First-principles data

## Sn2Au7Rb2Cs2 (R3m, no. 160)
PET-OMat-S (machine-learned potential) results
unit cell volume (hexagonal axes, 39 atoms): 1265 Å³

## ordered Cs0.5K0.5I0.5Br0.5 (R3m, no. 160)
r2SCAN+rVV10 results
conventional cell volume (hexagonal axes, 12 atoms): 537.2 Å³
volume per atom: 44.77 Å³

## InAlBa2O5 (Fmm2, no. 42)
r2SCAN+D3(BJ) results
volume of the conventional unit cell (36 atoms): 552.6 Å³
volume per atom: 15.35 Å³

## Pd2KTe2 (I4/mmm, no. 139)
PBEsol results
cell volume V: 249.6 Å³
number of formula units Z: 2
volume per atom: 24.96 Å³

## B11 AgZr (P4/nmm, no. 129)
EAM (force field) results
remark: doubtful: it relaxed to a cell whose proportions differ from the given one's by over 8%
unit cell volume: 81.42 Å³
number of formula units Z: 2

## HfSiC2 (P3m1, no. 156)
PBE results
conventional cell volume: 106.2 Å³
number of formula units Z: 2

## PbZrGeSiO8 (I-4, no. 82)
MACE-MPA-0+D3(BJ) (machine-learned potential) results
cell volume: 259.4 Å³
number of atoms in the cell: 24

## Y4TeSe3 (P6_3/mmc, no. 194)
r2SCAN+rVV10 results
volume of the conventional unit cell: 398.6 Å³
number of formula units Z: 2

## CrB (Pnma, no. 62)
r²SCAN results
unit cell volume (Z = 4): 67.44 Å³

## PoS2 (R-3m, no. 166)
r2SCAN+D4 results
cell volume V (hexagonal axes, 9 atoms): 241.2 Å³
volume per atom: 26.80 Å³

## SnSi5Ge6 (P-4m2, no. 115)
PBEsol results
volume of the unit cell (Z = 1): 270.7 Å³
volume per atom: 22.56 Å³

## HgGaSe2 (I-42m)
PBE results
volume of the unit cell (Z = 4): 413.6 Å³
volume per atom: 25.85 Å³